Within the RPA on a reaction (on r2SCAN's orbitals), FeB-type titanium monosilicide (reaction: uptake_H2) is found to have a −ΔE_RPA for H₂ uptake of 0.00 eV per molecule.
Within r2SCAN with HSE06 band edges, a Ti₃In/amorphous HfSiO₄ gate stack (remark: a learned potential made the glass; doubtful) is found to have a hole injection barrier of 4.762 eV.
Electrons in orthorhombic LiLaGe₂ (#62) was studied in HSE06 + SOC, where its thermoelectric power (TEP) at 900 K with doping of 1e+18 per cubic centimetre equals 0 μV/K, its thermoelectric power (TEP) at 900 K with doping of 1e+19 per cubic centimetre equals 0 μV/K, its thermoelectric power (TEP) at 900 K with doping of 1e+20 per cubic centimetre equals 0 μV/K and its thermoelectric power (TEP) at 900 K with doping of 1e+21 per cubic centimetre equals -14 μV/K.
Within r2SCAN+DMFT at 600 K with a fixed double counting, tetragonal TbFe₄Al₈ (#139) (remark: 4f levels left out) is found to have a DMFT magnetic-ion character of the band-edge states (lesser of the two edge values, 0 if there is no gap or a broad band defines it) of 0.00 %.